DFT results

C8H24N7Ta (C2/m) / r2SCAN+rVV10 / V/N: 8 Å^3/atom